First-principles data

r²SCAN+rVV10, from the Fermi surface predicts that SrCo₂Ge₂ (space group I4/mmm, no. 139) has a direction-averaged plasma frequency of 3.37 eV.
r²SCAN, from the Fermi surface gives CaAl3 (space group P63/mmc) a direction-averaged plasma frequency of 4.21 eV.